Computed values

Compound, Space group, Theory, Remark, Result
Sc2Te3, R-3m, PBE+D3(BJ), -, cell volume V (hexagonal axes) 426.2 Å³; number of formula units Z 3
tetragonal PtAu₄Cu₅, P4/mmm, GGA-PBEsol, -, volume of the conventional unit cell (10 atoms) 139.9 Å³
β-Ti, -, MACE-MPA-0 (machine-learned potential), -, unit cell volume (2 atoms) 33.98 Å³; volume per atom 16.99 Å³
tetragonal AlW₄, I4/m, r²SCAN+SOC, -, cell volume V 156.5 Å³; number of formula units Z 2
Rb2KAu3As2, R-3m, r²SCAN+rVV10, -, "volume of the conventional unit cell (hexagonal axes, 24 atoms) 690.5 Å³"
monoclinic LiIn₂S₃I, Cm, r²SCAN+rVV10, -, cell volume 374.9 Å³; number of formula units Z 2
hexagonal CaCu₂Al₃, P6/mmm, r²SCAN+SOC, -, unit cell volume (6 atoms) 101.6 Å³; volume per atom 16.93 Å³
hexagonal Y₆RhGa₂, P-62m, r²SCAN, -, cell volume V 231.2 Å³; number of atoms in the cell 9
orthorhombic Hf₂TiRh₃Ni₂B, Amm2, HSE, -, conventional cell volume 244.2 Å³; number of atoms in the cell 18; volume per atom 13.57 Å³
SrPdZn4, F-43m, SevenNet-0 (machine-learned potential), -, cell volume 438.0 Å³; number of atoms in the cell 24
trigonal Ba₂SrBi₂, P-3m1, r²SCAN, -, unit-cell volume (5 atoms) 226.6 Å³; volume per atom 45.32 Å³
orthorhombic MnSbSe₂Br, Pnma, r²SCAN, not the ground state, cell volume V 520.5 Å³; number of formula units Z 4
orthorhombic ThNi₄Al, Cmmm, r²SCAN, -, unit-cell volume (12 atoms) 172.7 Å³; volume per atom 14.39 Å³
Na3Ba2CaP2Bi, Amm2, PET-MAD-S 1.6 (machine-learned potential), -, unit cell volume (18 atoms) 517.1 Å³
hexagonal RhB, P-6m2, r²SCAN, -, unit cell volume (2 atoms) 20.76 Å³
zincblende InSb, F-43m, r²SCAN, -, conventional cell volume 282.1 Å³; number of formula units Z 4
hexagonal Mn₃Ga, -, MACE-MPA-0 (machine-learned potential), -, unit-cell volume 99.75 Å³; number of atoms in the cell 8
monoclinic Cu₂B₂Se₃S, C2, HSE, -, cell volume V 259.5 Å³; number of formula units Z 2
monoclinic MgCoO₂, Cm, GGA-PBE, not the ground state, conventional cell volume (32 atoms) 385.8 Å³
tetragonal WSO₂, P4/mmm, DFT-LDA, -, volume of the conventional unit cell 66.15 Å³; number of formula units Z 1
tetragonal La₂GaTe, P4/mmm, PET-OMat-S (machine-learned potential), -, unit cell volume 131.3 Å³; number of atoms in the cell 4
CsCdTlCl6, P312, MACE-MPA-0 (machine-learned potential), -, volume of the unit cell (Z = 1) 336.4 Å³; volume per atom 37.38 Å³
orthorhombic RbAs, P2₁2₁2₁, GGA-PBE, -, unit-cell volume 584.5 Å³; number of formula units Z 8
orthorhombic ordered Sn₀.₅Si₀.₅O₂, Cmmm, GGA-PBE, -, unit-cell volume 122.6 Å³; number of atoms in the cell 12